GaNi₂Mn in P4/mmm; HSE (remark: doubtful: it relaxed to a cell whose proportions differ from the given one's by over 8%); magnetic moment: 5.26 μB per formula unit
CrMo₂Si₆ in Fmmm; r²SCAN; magnetic moment: 0.00 μB/formula unit
CaMnC in P4/mmm; r²SCAN; net moment: 0.00 μB/formula unit
TiFeRuGe in F-43m; r²SCAN; total magnetic moment: 0.00 μB per formula unit
Zr₄ScC₃ON in R3m; r²SCAN; net magnetic moment: 0.00 μB per formula unit
Mo₃MgBaO₈ in P6₃mc; r2SCAN+U; net moment per formula unit: 0.00 μB
SrMgB2O5 in C2/c; r²SCAN; magnetic moment: 0.00 μB/formula unit
Rb4Hf3Se14 in C2/c; r2SCAN+rVV10; net magnetic moment: 0.00 μB per formula unit